Computed values

[r²SCAN] BaLaON in Pca21, at 300 K: median group speed of heat-carrying modes in the direction of best heat conduction = 1.9 km/s, median heat-carrier lifetime in the most thermally conductive direction = 8.4 ps
[r²SCAN] omega-Zr in P6/mmm, at 600 K: median speed of heat-carrying phonons along the lowest-κ direction = 1.8 km/s, median relaxation time of heat-carrying phonons along the lowest-κ direction = 4.5 ps
[r²SCAN] monoclinic ZnSiO3 pyroxene, at 300 K: median speed of heat-carrying phonons along the lowest-κ direction = 2.4 km/s, median relaxation time of heat-carrying phonons along the lowest-κ direction = 6.0 ps
[r²SCAN] nadorite (PbSbO2Cl), at 300 K: median group speed of heat-carrying modes in the direction of best heat conduction = 1.8 km/s, median heat-carrier lifetime in the most thermally conductive direction = 2.5 ps
[r2SCAN+rVV10] orthorhombic SiP2 in Pbam, at 600 K: median group speed of heat-carrying modes in the direction of best heat conduction = 3.3 km/s, median heat-carrier lifetime in the most thermally conductive direction = 13 ps
[r2SCAN+rVV10] CuPS4 in C2/c, at 300 K: median speed of heat-carrying phonons along the lowest-κ direction = 1.2 km/s, median relaxation time of heat-carrying phonons along the lowest-κ direction = 3.6 ps
[r²SCAN] CeMnAsO in P4/nmm, at 600 K: median group speed of heat-carrying modes in the direction of best heat conduction = 1.9 km/s, median heat-carrier lifetime in the most thermally conductive direction = 5.2 ps
[r²SCAN] InTaO4 in C2/m, at 300 K: median speed of heat-carrying phonons along the lowest-κ direction = 1.9 km/s, median relaxation time of heat-carrying phonons along the lowest-κ direction = 14 ps
[r²SCAN] Zr(C2O4)(OH)2 in C2/c, at 300 K: median group speed of heat-carrying modes in the direction of best heat conduction = 3.1 km/s
[r2SCAN+rVV10] Au2InSbSe4 in P1, at 300 K: median group speed of heat-carrying modes in the direction of best heat conduction = 1.0 km/s, median heat-carrier lifetime in the most thermally conductive direction = 8.9 ps
[r²SCAN] KLuP2O7 in P21/c, at 300 K: median speed of heat-carrying phonons = 1.9 km/s
[r²SCAN] Ba3Al2N4 in Pnna, at 600 K: median speed of heat-carrying phonons along the lowest-κ direction = 1.6 km/s, median relaxation time of heat-carrying phonons along the lowest-κ direction = 3.2 ps
[r²SCAN] RbZnBe3F9 in P-6c2, at 300 K: median speed of heat-carrying phonons = 2.0 km/s
[r2SCAN+rVV10] Ba2InSbO in P21/m, at 300 K: median group speed of heat-carrying modes in the direction of best heat conduction = 1.4 km/s, median heat-carrier lifetime in the most thermally conductive direction = 11 ps
[r2SCAN+rVV10] Cs2MnTiSe4 in Fddd, at 300 K: median speed of heat-carrying phonons along the lowest-κ direction = 0.86 km/s, median relaxation time of heat-carrying phonons along the lowest-κ direction = 6.7 ps
[r²SCAN] BaZn2(PO4)2 in P21/c, at 300 K: median speed of heat-carrying phonons = 2.2 km/s
[r2SCAN+rVV10] BaEr2Se4 in Pnma, at 300 K: median speed of heat-carrying phonons along the lowest-κ direction = 1.4 km/s, median relaxation time of heat-carrying phonons along the lowest-κ direction = 22 ps
[r2SCAN+rVV10] HfSnSe4 in C2/m, at 300 K: median speed of heat-carrying phonons along the lowest-κ direction = 1.2 km/s, median relaxation time of heat-carrying phonons along the lowest-κ direction = 53 ps
[r2SCAN+rVV10] YPaSe4 in C2/m, at 600 K: median group speed of heat-carrying modes in the direction of best heat conduction = 1.9 km/s, median heat-carrier lifetime in the most thermally conductive direction = 10 ps
[r2SCAN+U] ZnFeSi2O6 in C2/c, at 600 K: median group speed of heat-carrying modes in the direction of best heat conduction = 2.5 km/s, median heat-carrier lifetime in the most thermally conductive direction = 2.2 ps
[r²SCAN] Y2CuP2O in C2/m, at 300 K: median group speed of heat-carrying modes in the direction of best heat conduction = 2.3 km/s, median heat-carrier lifetime in the most thermally conductive direction = 7.8 ps
[r²SCAN] LiH2PO4 in Pna21, at 300 K: median speed of heat-carrying phonons = 2.8 km/s
[r2SCAN+U] ZnMnIrO6 in P-31c, at 300 K: median speed of heat-carrying phonons along the lowest-κ direction = 1.9 km/s, median relaxation time of heat-carrying phonons along the lowest-κ direction = 13 ps
[r²SCAN] K3NpO4(OH)2·2H2O in P21/c, at 300 K: median speed of heat-carrying phonons = 1.9 km/s, median phonon lifetime (heat-carrying modes) = 4.2 ps
[r2SCAN+rVV10] Bi2Te2S in P21/m, at 300 K: median group speed of heat-carrying modes in the direction of best heat conduction = 1.1 km/s, median heat-carrier lifetime in the most thermally conductive direction = 2.3 ps
[r²SCAN] CaBiSbO6 in P-31c, at 300 K: median speed of heat-carrying phonons along the lowest-κ direction = 1.5 km/s, median relaxation time of heat-carrying phonons along the lowest-κ direction = 20 ps
[r²SCAN] LaZnSbO in P4/nmm, at 600 K: median speed of heat-carrying phonons along the lowest-κ direction = 1.3 km/s, median relaxation time of heat-carrying phonons along the lowest-κ direction = 7.7 ps
[r²SCAN] NbO2 in P-1, at 300 K: median group speed of heat-carrying modes in the direction of best heat conduction = 2.9 km/s, median heat-carrier lifetime in the most thermally conductive direction = 8.6 ps
[r²SCAN] SrTi(BO3)2 in R-3, at 600 K: median speed of heat-carrying phonons along the lowest-κ direction = 2.2 km/s, median relaxation time of heat-carrying phonons along the lowest-κ direction = 3.5 ps
[r2SCAN+rVV10] IrS4 in P21/c, at 300 K: median speed of heat-carrying phonons along the lowest-κ direction = 1.3 km/s, median relaxation time of heat-carrying phonons along the lowest-κ direction = 85 ps
[r²SCAN] BaSi2O5 in Pnma, at 300 K: median group speed of heat-carrying modes in the direction of best heat conduction = 2.1 km/s, median heat-carrier lifetime in the most thermally conductive direction = 1.7 ps
[r²SCAN] BaGaSnH in P3m1, at 600 K: median speed of heat-carrying phonons = 1.9 km/s